Calculated properties

* NbP2Se8 (P-4n2, No. 118): r2SCAN+rVV10 unit cell volume 1235 Å³, number of formula units Z 4, volume per atom 28.07 Å³
* double perovskite Cs2CuBiCl6: GAM volume of the unit cell (Z = 4) 1245 Å³
* LiBaAgAs2 (I-4m2): DFT (r2SCAN) unit cell volume (10 atoms) 227.4 Å³
* NaAlSe2 (C2/c, No. 15): DFT (LDA) (remark: doubtful: it relaxed to a cell whose proportions differ from the given one's by over 8%) unit-cell volume 361.7 Å³, number of atoms in the cell 16
* Sc2NiGe (P2_1/m, No. 11): DFT (r2SCAN) cell volume V 142.6 Å³, number of atoms in the cell 8
* BaZnIn3 (I4mm, No. 107): DFT (LDA) cell volume V 252.6 Å³, number of atoms in the cell 10
* La3Al9Ge2 (Immm, No. 71): DFT (r2SCAN) cell volume 591.6 Å³, number of atoms in the cell 28
* Zn3SnSi2O9 (C2, No. 5): DFT (r2SCAN) unit-cell volume 422.8 Å³, number of atoms in the cell 30
* Zn2SSe (R3m, No. 160): DFT-PBEsol conventional cell volume (hexagonal axes) 248.3 Å³, number of atoms in the cell 12
* Pb2CGe (P3m1, No. 156): SevenNet-l3i5 (machine-learned potential) cell volume V 418.0 Å³, number of formula units Z 4, volume per atom 26.12 Å³
* SnSiGe2 (Pmn2_1, No. 31): GFN1-xTB (tight binding) unit cell volume 203.3 Å³, number of formula units Z 2, volume per atom 25.41 Å³
* AuCu2PS4 (I-42m, No. 121): hybrid DFT (HSE06) cell volume V 297.7 Å³, number of formula units Z 2, volume per atom 18.61 Å³
* CaSnN2 (R-3m, No. 166): DFT-PBEsol unit cell volume (hexagonal axes) 155.9 Å³, number of formula units Z 3, volume per atom 12.99 Å³
* CsNd2Ag3Te5 (Cmcm, No. 63): r2SCAN+rVV10 unit cell volume (44 atoms) 1403 Å³, volume per atom 31.89 Å³
* HoNiGa2 (Cmcm): DFT (r2SCAN) unit cell volume (Z = 4) 268.6 Å³
* L12 MnPt3 (Pm-3m): DFT-PBEsol unit cell volume 58.04 Å³, number of atoms in the cell 4
* BaCaH2O2At2 (Cm): DFT-PBEsol conventional cell volume 393.1 Å³, number of atoms in the cell 16
* Cd4MgS3TeSe (Cm, No. 8): DFT (r2SCAN) volume of the unit cell (20 atoms) 548.3 Å³
* CaPtGe2 (Immm, No. 71): DFT (r2SCAN) volume of the conventional unit cell (Z = 8) 629.4 Å³, volume per atom 19.67 Å³
* PdTeSe (P-3m1, No. 164): optB86b-vdW volume of the unit cell 133.7 Å³, number of atoms in the cell 6
* Al3PAs2 (P3m1): GFN1-xTB (tight binding) conventional cell volume 129.1 Å³, number of atoms in the cell 6, volume per atom 21.51 Å³
* ScNi4Si3 (Cmcm, No. 63): DFT (r2SCAN) unit cell volume (Z = 20) 1994 Å³, volume per atom 12.46 Å³
* KMgAs (P4/nmm, No. 129): DFT (r2SCAN) volume of the unit cell (Z = 2) 160.0 Å³
* Zr3Ni2CuAl3 (P-62m, No. 189): DFT (r2SCAN) volume of the conventional unit cell (Z = 1) 144.7 Å³, volume per atom 16.08 Å³
* TiRu2 (Fd-3m, No. 227): AM05 cell volume 355.6 Å³, number of formula units Z 8
* SrRh2Sb2 (P3221): PET-MAD-S 1.6 (machine-learned potential) unit cell volume (15 atoms) 372.8 Å³
* Hf4InAl (Cmmm, No. 65): DFT (r2SCAN) unit cell volume 251.4 Å³, number of formula units Z 2
* Ca2WO5 (P21/c): DFT (r2SCAN) volume of the unit cell (Z = 4) 396.8 Å³, volume per atom 12.40 Å³
* CaSbS2F (Pca21): r2SCAN+rVV10 volume of the unit cell (20 atoms) 417.6 Å³
* NbZrN2 (C2/m): DFT (LDA) volume of the conventional unit cell 263.9 Å³, number of atoms in the cell 24, volume per atom 11.00 Å³
* ilmenite-type LiAsO3 (R-3, No. 148): hybrid DFT (HSE06) unit-cell volume (hexagonal axes) 285.6 Å³, number of formula units Z 6
* Ag6CuF12 (P-1): r2SCAN+U unit cell volume 269.6 Å³, number of formula units Z 1, volume per atom 14.19 Å³